Simulation summary

At the optB86b-vdW level, CuRh₂Hf₃ (P4/mmm) shows a conventional cell volume of 101.5 Å³ and a number of atoms in the cell of 6.
According to rev-vdW-DF2, ZrSeS4 (P2/m) has a conventional cell volume (Z = 1) of 131.8 Å³.